Crystal & Symmetry & Case & Method & Result & experiment \\
\hline
KBiTe₂ & R3̄m, #166 & - & r2SCAN+rVV10 & S_vib(50 K) 40.4 J/(mol K); S_vib(100 K) 92.4 J/(mol K); S_vib(200 K) 156.4 J/(mol K); S_vib(298 K) 195.2 J/(mol K); S_vib(600 K) 264.4 J/(mol K); S_vib(1000 K) 315.2 J/(mol K) & - \\
CaMg₃Sn₂ & C2/m, #12 & - & r2SCAN & energy above the convex hull 89 meV atom⁻¹; cohesive energy E_c 2.66 eV atom⁻¹; density of states at the Fermi energy 0.27 per eV per atom; bare electronic specific heat coefficient γ 3.78 mJ/(mol K²); mass per unit volume 3.71 g/cm3; formation energy with SOC -0.368 eV atom⁻¹ & - \\
RhPt3 & Pmmm & - & r2SCAN & energy above the convex hull 2 meV atom⁻¹; cohesive energy E_c 5.64 eV atom⁻¹; density of states at the Fermi energy 1.24 per eV per atom; bare electronic specific heat coefficient γ 11.72 mJ/(mol K²); mass per unit volume 19.05 g/cm3; formation energy with SOC -0.022 eV atom⁻¹ & - \\
Ca₂MgNi₂ & Immm, #71 & - & r2SCAN & energy above the convex hull 39 meV atom⁻¹; cohesive energy E_c 3.12 eV atom⁻¹; density of states at the Fermi energy 0.48 per eV per atom; bare electronic specific heat coefficient γ 5.70 mJ/(mol K²); mass per unit volume 3.53 g/cm3 & - \\
Ni3Ge2 & Pnma & - & r2SCAN, harmonic, at constant volume & isochoric heat capacity at 298 K from r2SCAN harmonic lattice dynamics 116.0 J/(mol K) & - \\
sodalite-type Mg₄P₆N₁₂S & - & - & r2SCAN & S_vib(50 K) 7 J/(mol K); S_vib(100 K) 41 J/(mol K); S_vib(200 K) 154 J/(mol K); S_vib(298 K) 267 J/(mol K); S_vib(600 K) 554 J/(mol K); S_vib(1000 K) 814 J/(mol K) & - \\
Pd3Sb4 & C2/m & at 7.5 GPa & PBEsol+DMFT & γ 6.328 mJ/(mol K²) & - \\
Sr₄Sb₂N & I4/mmm, #139 & - & r2SCAN+rVV10 & energy above the convex hull 60 meV atom⁻¹; cohesive energy E_c 3.72 eV atom⁻¹; density of states at the Fermi energy 0.50 per eV per atom; bare electronic specific heat coefficient γ 8.26 mJ/(mol K²); mass per unit volume 4.67 g/cm3; formation energy with SOC -1.127 eV atom⁻¹ & - \\
manganese disulphide (MnS₂) & Pnnm, #58 & - & r2SCAN & energy above the convex hull 160 meV atom⁻¹; cohesive energy E_c 3.67 eV atom⁻¹; density of states at the Fermi energy 0.24 per eV per atom; bare electronic specific heat coefficient γ 1.71 mJ/(mol K²); mass per unit volume 3.78 g/cm3 & MnS2 (Pa-3): density = 3.463 g/cm³ (specific gravity relative to water) \\
Y₄GeSiTe₂ & P2/m, #10 & - & r2SCAN+rVV10 & energy above the convex hull 8 meV atom⁻¹; cohesive energy E_c 5.28 eV atom⁻¹; density of states at the Fermi energy 0.11 per eV per atom; bare electronic specific heat coefficient γ 2.16 mJ/(mol K²); mass per unit volume 5.40 g/cm3; formation energy with SOC -1.366 eV atom⁻¹ & - \\
HfTi₂Pd₄As₄ & Pm, #6 & - & r2SCAN & energy above the convex hull 35 meV atom⁻¹; cohesive energy E_c 4.73 eV atom⁻¹; density of states at the Fermi energy 0.16 per eV per atom; bare electronic specific heat coefficient γ 4.3 mJ/(mol K²); mass per unit volume 8.78 g/cm3; formation energy with SOC -0.764 eV atom⁻¹ & - \\
Ca₂Rh₂AsP & Pmc2₁, #26 & - & r2SCAN & energy above the convex hull 50 meV atom⁻¹; cohesive energy E_c 4.62 eV atom⁻¹; density of states at the Fermi energy 0.66 per eV per atom; bare electronic specific heat coefficient γ 9.36 mJ/(mol K²); mass per unit volume 5.41 g/cm3 & - \\
BaY2Zn3 & P4/mmm & - & r2SCAN & energy above the convex hull 68 meV atom⁻¹; cohesive energy E_c 2.74 eV atom⁻¹; density of states at the Fermi energy 0.75 per eV per atom; bare electronic specific heat coefficient γ 10.56 mJ/(mol K²); mass per unit volume 5.52 g/cm3 & - \\
MoSi2-type Ti2Pd & I4/mmm & (101) surface, 8.8 Å film & PBEsol+DMFT & γ 10.299 mJ/(mol K²) & - \\
GaAlSb₂ & R3m, #160 & - & PBEsol & lowest optical phonon frequency at Γ (imaginary shown as negative) 44.66 cm⁻¹; C_p at room temperature 93.48 J/(mol K) & - \\
La2Ni3ZnAs4 & P-4m2 & - & r2SCAN & cohesive energy E_c 4.35 eV atom⁻¹; density of states at the Fermi energy 0.40 per eV per atom; bare electronic specific heat coefficient γ 9.3 mJ/(mol K²); mass per unit volume 7.70 g/cm3 & - \\